Simulation summary

According to DFT-HSE06, Bi₄O₄I₃Cl (Amm2) has a calculated electronic band gap of a single layer of 2.35 eV.

According to DFT-r2SCAN, CsTi₅Se₈ (C2/m) has a magnetic moment of 0.0 μB per atom.

According to DFT-r2SCAN, the neutral Zr vacancy in Zr₂MnPd (P4/mmm) (Zr-rich) has an E_f (unrelaxed) of 2.64 eV and a total magnetic moment change ΔM of 3.2 μB.

According to r2SCAN+U, CrGeIrO₆ (P4₂nm) has an abs(CQ) for Ge of 14.2 MHz and a highest Ge NQR frequency of 2.32 MHz.

According to PBEsol+DMFT, Ba₂Fe₂O₇ (Fd3̄m) (using the Ba₂Ru₂O₇ cell parameters) has a highest long-lived on-site d-electron moment in the paramagnetic (PM) phase of 3.229 μB and a largest instantaneous d-shell magnetic moment of 3.464 μB.

At the DFT-r2SCAN level, the (100) face of MnAu (P4/mmm) (top layer half a plane of Au, then Mn) shows a surface energy per unit area of 1.6 J/m2.

According to DFT-r2SCAN, LuZn₃P₃ (P6₃/mmc) has a 5d-projected electron count per Lu site in the occupied bands of 2.1, a 4f-projected electron count per Lu site in the occupied bands of 14, a centroid of the occupied Lu 4f PDOS (E_VBM = 0) of -5.57 eV, a 3d-projected electron count per Zn site in the occupied bands of 10, a centroid of the occupied Zn 3d PDOS (E_VBM = 0) of -7.60 eV and a 3p-projected electron count per P site in the occupied bands of 4.5.

At the r2SCAN+rVV10 level, KCuS (Pnma) shows an energy separation between the two highest valence bands of 0.00 eV.

According to DFT-r2SCAN, Zr₂TiAuC (P4/mmm) has a minimum Ti–C interatomic distance of 2.10 Å, a minimum Zr–C interatomic distance of 2.25 Å and a minimum Zr–Au interatomic distance of 3.08 Å.

At the DFT-HSE06 level, RhNiZn₂ (P4/mmm) shows a mean atomic volume of 13 Å³ per atom.

At the DFT-r2SCAN level, Y₃Ni (Pnma) shows a logarithmic volume derivative of the magnetic moment of 1.21 and a B of 51.3 GPa.

At the DFT-r2SCAN level, the Y 3d core level of YVO4 (I41/amd) (reference: yttrium, in space group 194) shows a VBM-referenced binding energy (BE) of 155.05 eV, a XPS chemical shift of -0.75 eV, a core-level shift excluding final-state screening of -3.20 eV and a screening contribution to the core-level shift of 2.45 eV.